CsAu2P [I4_1/amd] by DFT (r2SCAN) => unit cell volume (16 atoms) 579.2 Å³
half-Heusler HfPtGe by DFT (r2SCAN) => unit cell volume (12 atoms) 230.2 Å³
Cr2S3O9 [P6_3/m] by PBE+U => unit cell volume 392.6 Å³, number of formula units Z 2
LaFe4Al [Cmmm] by DFT (r2SCAN) => cell volume V (Z = 2) 196.4 Å³, volume per atom 16.37 Å³
Cd5PbS3Se3 [P3m1] by r²SCAN+D3(BJ) => unit-cell volume (12 atoms) 339.5 Å³
Na2MnSnTe4 [P-4] by PET-OMat-S+D3(BJ) (machine-learned potential) (remark: doubtful: it relaxed to a cell whose proportions differ from the given one's by over 8%) => volume of the conventional unit cell (8 atoms) 260.1 Å³
TiTa2Mn [P4/mmm] by revTPSS => cell volume V (Z = 1) 61.90 Å³
Zr3TiPd2 [Amm2] by DFT (r2SCAN) => unit cell volume 228.5 Å³, number of atoms in the cell 12
aluminum nitride (AlN) by PW91 => conventional cell volume 42.46 Å³, number of formula units Z 2, volume per atom 10.62 Å³
Hf3TiGa4Sb4 [I4mm] by OFR2 => unit cell volume 486.7 Å³, number of formula units Z 2, volume per atom 20.28 Å³
Ba2CaSbBr2Cl [P4/mmm] by DFT (r2SCAN) => cell volume 282.1 Å³, number of atoms in the cell 7
MgIrF6 [R-3] by DFT (LDA) => unit cell volume (hexagonal axes) 263.9 Å³, number of atoms in the cell 24, volume per atom 11.00 Å³
CeZnGe [P6_3/mmc] by DFT (r2SCAN) => unit-cell volume (Z = 4) 267.5 Å³, volume per atom 22.29 Å³
Ba2V5O9 [P4/mmm] by DFT (PBE) => unit cell volume 183.8 Å³, number of formula units Z 1
CeGd2TaO7 [Cmcm] by r²SCAN+U => cell volume V (Z = 4) 616.4 Å³
TiNbSi2Te2 [P4mm] by r²SCAN+rVV10 => unit cell volume 123.9 Å³, number of atoms in the cell 6
Pb2CaS3 [P-3m1] by DFT (r2SCAN) => volume of the conventional unit cell (Z = 1) 153.6 Å³, volume per atom 25.60 Å³
AgAl5Te8 [P-42m] by r²SCAN+rVV10 => unit cell volume 436.4 Å³, number of atoms in the cell 14, volume per atom 31.17 Å³
NbPd6In [P4/mmm] by DFT (r2SCAN) => volume of the unit cell (8 atoms) 125.5 Å³
PbBiTe4 [P-3m1] by DFT (r2SCAN) => unit-cell volume 424.7 Å³, number of formula units Z 2, volume per atom 35.39 Å³
Na5Pb2O6 [P-31m] by SevenNet-0 (machine-learned potential) => volume of the unit cell 207.6 Å³, number of formula units Z 1, volume per atom 15.97 Å³
Mg2ZnO3 [Immm] by DFT (r2SCAN) => unit cell volume 113.0 Å³, number of atoms in the cell 12
CdZn4Se4Te [Imm2] by MACE-MPA-0+D3(BJ) (machine-learned potential) => volume of the unit cell 499.7 Å³, number of atoms in the cell 20, volume per atom 24.98 Å³
SrIn2PaI8 [P2/m] by r²SCAN+rVV10 => unit cell volume 551.5 Å³, number of formula units Z 1